{"formula": "ZnNi₂Pd", "sg": "P4/mmm", "xc": "DFT (PBEsol)", "lowest optical phonon at the zone centre (negative if imaginary) [cm⁻¹]": 139.8}
{"formula": "Zn₃Mg₂Se₄Te", "sg": "Imm2", "case": "under 4 GPa", "xc": "DFT (r2SCAN)", "lowest optical phonon at the zone centre (negative if imaginary) [cm⁻¹]": 40.31, "mean electronic relative permittivity": 5.671, "long-wavelength refractive index (mean over directions)": 2.381}